Formula & Space group & Method & Magnetic moment [Bohr magnetons per atom] \\
\hline
Zn$_{2}$Pd$_{2}$Mg & P$\bar{3}$m1 & DFT-HSE06 & 0.00 \\